We ran mBEEF on Nb3W4 (space group R-3m, #166) and found that its volume of the unit cell (hexagonal axes) is 340.4 Å³ and its number of formula units Z is 3. When BrCdInS2 (space group C2/m, #12) is calculated with PET-MAD-S 1.6 (machine-learned potential), the volume of the unit cell is 485.1 Å³ and the number of atoms in the cell is 20. We ran r2SCAN on O5TaV (space group I4mm, #107) and found that its volume of the unit cell is 238.0 Å³ and its number of atoms in the cell is 14. When As2CdPb (space group Ama2, #40) is calculated with MACE-MPA-0 (machine-learned potential), the volume of the unit cell is 990.4 Å³ and the number of formula units Z is 8. We ran PBEsol on Pb4Pt (space group Ccce, #68) and found that its volume of the unit cell is 535.8 Å³ and its number of atoms in the cell is 20. When C4MoSi2Ti (space group P3m1, #156) is calculated with HSE06, the volume of the unit cell (Z = 1) is 92.54 Å³. When S3Se5Sn3Ti (space group Pm, #6) is calculated with PET-OMat-S+D3(BJ) (machine-learned potential), the volume of the unit cell (12 atoms) is 282.3 Å³. We ran SevenNet-0 (machine-learned potential) on Ba3CoO6 (space group C2/m, #12) and found that its volume of the unit cell (20 atoms) is 328.9 Å³.